With r2SCAN+rVV10, we obtain for Cs$_{2}$HfI$_{6}$ (cesium hafnium iodide) [P$\bar{3}$m1] a total magnetic moment of 0.00 μB/formula unit.

With DFT-r2SCAN, we obtain for LuPa$_{2}$Sc$_{2}$Pt$_{5}$ [Cmcm] a magnetic moment of 0.00 μB/formula unit.

With DFT-r2SCAN, we obtain for Nb$_{2}$O$_{3}$F$_{3}$ [F$\bar{4}$3m] (remark: the magnetic order is undecided) a total spin moment per formula unit of 1.00 μB.

With DFT-HSE06, we obtain for Zr2VN3 [C2/m] (remark: another spin order may be lower) a magnetic moment of 2.2 μB per formula unit.

Calculations on cubic hafnium pyrovanadate [Pa$\bar{3}$] with DFT-r2SCAN yield a net moment per formula unit of 0.00 μB.

Calculations on FeCo$_{2}$Ni [Pmm2] with DFT-PBEsol (remark: another spin order may be lower) yield a total magnetic moment of 6.20 μB per formula unit.

With DFT-PBE, we obtain for PdNi$_{2}$ [Immm] a total magnetic moment of 1.74 μB per formula unit.

With r2SCAN+rVV10, we obtain for ZrSnTe [P4/nmm] a net magnetic moment of 0.00 μB per formula unit.

With r2SCAN+rVV10, we obtain for cristobalite-like GeSe2 [I-42d] a magnetic moment per formula unit of 0.00 μB.

With DFT-PBEsol, we obtain for Ag$_{2}$FeSnSeS$_{3}$ [Pmn2$_{1}$] (remark: not the ground state) a net magnetic moment of 3.98 μB per formula unit.

With PBE+D3, we obtain for BaMnF$_{4}$ (barium manganese fluoride) [Cmc2$_{1}$] (remark: in its own antiferromagnetic order) a total magnetic moment per formula unit of 0.00 μB.

With DFT-r2SCAN, we obtain for Li$_{2}$Ti$_{6}$O$_{13}$ (lithium hexatitanate) [C2/m] a magnetic moment of 0.00 μB per formula unit.

Calculations on Cr$_{3}$Mn$_{3}$Ni$_{16}$Si$_{7}$ [P1] with DFT-PBE yield a total moment μ$_{tot}$ of 0.49 μB per formula unit.

Calculations on K$_{2}$Co$_{3}$SnF$_{12}$ [R$\bar{3}$m] with PBE+U (remark: another spin order may be lower) yield a magnetic moment of 3.01 μB per formula unit.

Calculations on Fe$_{3}$In$_{4}$ [C2/m] with HSE03 (remark: another spin order may be lower) yield a magnetic moment per formula unit of 7.64 μB.

Calculations on LaPd$_{6}$Ag [P4/mmm] with DFT-r2SCAN yield a total moment μ$_{tot}$ of 0.00 μB per formula unit.